hexagonal ZrFe6Sn6 (space group P6/mmm, #191)
functional: r2SCAN+rVV10
unit cell volume (13 atoms): 219.6 Å³
volume per atom: 16.89 Å³

rhombohedral LuSc2AlO6 (space group R3, #146)
functional: PBEsol
cell volume V (hexagonal axes, Z = 3): 335.8 Å³